First-principles data

[r2SCAN+rVV10] TlCdVO₄ (No. 11): m_e* = 2.20 m₀
[DFT-r2SCAN] CoSb₃ skutterudite: enthalpy of formation = -0.14 eV atom⁻¹ [lab value: formation enthalpy -67 kJ/mol (skutterudite)]
[PBEsol+DMFT] MnAlSi (No. 129), (001) facet, 17.1-Å-thick slab: theoretical band-gap energy = 0.00 eV
[DFT-r2SCAN] AuRhS₂ (No. 166), calculated at 300 K: frequency at which the normalised accumulated lattice thermal conductivity reaches 50% = 75 1/cm, frequency at which the normalised accumulated lattice thermal conductivity reaches 90% = 171 1/cm